Computed values

Compound & Symmetry & Functional & Result \\
\hline
triclinic Bi$_4$Ge$_5$OsO$_{18}$ & P1 & r2SCANh & unit cell volume (28 atoms) 413.3 Å³ \\
monoclinic AgP$_2$ & P2$_1$/c & PW91 & unit cell volume 232.7 Å³; number of atoms in the cell 12; volume per atom 19.39 Å³ \\
Ti2S3 & R-3 & r2SCAN+D3(BJ)-ATM & unit cell volume (hexagonal axes, Z = 6) 522.0 Å³ \\
orthorhombic CsMg$_2$Hg$_2$As$_3$ & Pmmm & PET-MAD-S 1.6 (machine-learned potential) & cell volume V (8 atoms) 218.9 Å³ \\
trigonal Li$_2$FeO$_2$ & P$\bar{3}$m1 & PBEsol & unit cell volume (Z = 1) 42.64 Å³ \\
Mg2SSe & P-4m2 & PBE & cell volume 99.61 Å³; number of formula units Z 1 \\
rhombohedral KScSTe & R3m & LDA & unit cell volume (hexagonal axes, 12 atoms) 303.0 Å³ \\
monoclinic C$_{10}$H$_{10}$Br$_6$IN$_2$P & C2/m & PET-MAD-S 1.6+D3(BJ) (machine-learned potential) & cell volume 959.6 Å³; number of formula units Z 2 \\
trigonal CsKCd$_2$Sb$_2$ & P$\bar{3}$m1 & r2SCAN & volume of the conventional unit cell 225.8 Å³; number of formula units Z 1; volume per atom 37.64 Å³ \\
triclinic C$_6$H$_8$Ga$_2$O$_4$ & P$\bar{1}$ & SevenNet-l3i5+D3(BJ) (machine-learned potential) & unit cell volume 197.0 Å³; number of formula units Z 1 \\
monoclinic ZrPtS$_2$Se$_2$ & P2/m & PBE+D3(BJ) & volume of the conventional unit cell 127.3 Å³; number of formula units Z 1; volume per atom 21.21 Å³ \\
hexagonal Ba$_3$Ag$_2$AuBi$_3$ & P6$_3$/mmc & r2SCAN & volume of the conventional unit cell (Z = 2) 599.9 Å³ \\